- SiTe [#36], at 300 K: r²SCAN+rVV10 lattice thermal conductivity (a) 13 W/(m K), lattice thermal conductivity (b) 1.6 W/(m K), lattice thermal conductivity (c) 14 W/(m K)